Computed values

r2SCAN+rVV10 with HSE06 band edges gives a H_i center in Sb2TeSe2 [R3m] (in the growth that favours it most) a formation energy with Fermi level in mid gap of 1.34 eV.

r2SCAN with HSE06 band edges predicts that a N_Se center in CuGa3As2Se2 [P-4m2] (in the growth that favours it most) has a formation energy with Fermi level in mid gap of 2.30 eV.

r2SCAN+rVV10 with HSE06 band edges gives a Pm_Zr center in ZrOTe [P4/nmm] (in the growth that favours it most) a formation energy with Fermi level in mid gap of 0.37 eV.

r2SCAN+rVV10 with HSE06 band edges gives a V_Au center in rubidium tetrabromoaurate [P21/c] (in equilibrium with the phases into which the crystal would decompose) a formation energy with Fermi level in mid gap of 1.57 eV.

r2SCAN+rVV10 with HSE06 band edges predicts that an O_As center in Cd2Ge2As3P [C2] (site 4c at 0.25 0.26 0.72, in the growth that favours it most) (remark: further charges may be stable) has a formation energy with Fermi level in mid gap of 2.06 eV.

r2SCAN with HSE06 band edges gives a C_N center in ZnBeGe2N4 [I-4] (in equilibrium with the phases into which the crystal would decompose) (remark: further charges may be stable) a formation energy with Fermi level in mid gap of 2.48 eV.

r2SCAN with HSE06 band edges predicts that a Rh_Cu center in delafossite CuRhO2 [R-3m] (in the growth that favours it most) (remark: further charges may be stable) has a formation energy with Fermi level in mid gap of 1.15 eV.

r2SCAN with HSE06 band edges predicts that a Pm_Sc center in ScAl3C3 (scandium aluminum carbide) [P63/mmc] (in the growth that favours it most) has a formation energy with Fermi level in mid gap of 0.28 eV.

r2SCAN with HSE06 band edges predicts that a Si_Ga center in chalcopyrite AGSe (in the growth that favours it most) (remark: further charges may be stable) has a formation energy with Fermi level in mid gap of 0.31 eV.

r2SCAN with HSE06 band edges gives a F_O center in CuMgVO4 (copper magnesium vanadium oxide) [Cmcm] (site 8g at 0.25 0.02 0.25, in the growth that favours it most) (remark: further charges may be stable) a formation energy with Fermi level in mid gap of 1.50 eV.

r2SCAN with HSE06 band edges gives Ti on Ta's site in Bi3TaO7 [P-1] (site 1a at 0 0 0, in the growth that favours it most) a formation energy with Fermi level in mid gap of -0.06 eV.

r2SCAN with HSE06 band edges predicts that a F_O center in K5Y2Si4O13F [P21/m] (site 2e at 0.72 0.25 0.49, in the growth that favours it most) has a formation energy with Fermi level in mid gap of 0.17 eV.

r2SCAN with HSE06 band edges predicts that a Mg_i center in Ca2MgO3 (calcium magnesium oxide) [P-3m1] (in the growth that favours it most) (remark: further charges may be stable) has a formation energy with Fermi level in mid gap of 2.01 eV.

r2SCAN with HSE06 band edges predicts that a F_S center in KPt2S3 (potassium platinum sulfide) [R-3m] (in the growth that favours it most) has a formation energy with Fermi level in mid gap of 2.52 eV.

r2SCAN with HSE06 band edges gives N on O's site in Na5Pr4Si4O16F [I-4] (site 8g at 0.05 0.18 0.22, in the growth that favours it most) a formation energy with Fermi level in mid gap of 1.68 eV.

r2SCAN with HSE06 band edges predicts that K vacancy in KAg5S3 [P-62c] (site 2a at 0 0 0, in the growth that favours it most) has a formation energy with Fermi level in mid gap of 0.50 eV.